Computed values

With r²SCAN+U, we obtain for Cu<sub>2</sub>O(SeO<sub>3</sub>) (copper oxoselenite) (space group Cc) a net magnetic moment of 0.00 μB/formula unit.
Calculations on Bi<sub>3</sub>Ge<sub>3</sub>O<sub>11</sub> (space group Pn-3) with r2SCAN (remark: the magnetic order is undecided) yield a total spin moment of 0.44 μB per formula unit.
Calculations on SnMn<sub>2</sub> (space group I4/mmm) with PBEsol+SOC (remark: another spin order may be lower) yield a total magnetic moment of 4.14 μB per formula unit.
With r2SCAN, we obtain for Ta3V2S8 (space group C2/m) (remark: another spin order may be lower) a magnetic moment of 3.07 μB per formula unit.